Calculations on rhombohedral ErBO₃ (erbium orthoborate) (R3̄c) with derived from the study of a defect (r2SCAN, against HSE06's band edges), and from the study of self-trapping (r2SCAN, with the carrier's self-interaction removed) yield a hole-to-proton replacement energy of -0.99 eV.